DFT results

sulvanite-type copper tantalum selenide by ensemble Monte Carlo (on r²SCAN's valleys corrected by HSE06) → maximum electron drift velocity 0.31 10⁷ cm/s, field E at which electron vd reaches 90% of v_max 84 kV/cm, Monte Carlo electron mobility along the field 59 cm² V⁻¹ s⁻¹, average energy per electron in an electric field of 100 kV/cm 0.091 eV, average electron velocity over the first 50 nm at 100 kV/cm 0.30 10⁷ cm/s, drift velocity of electrons in an electric field of 100 kV/cm 0.29 10⁷ cm/s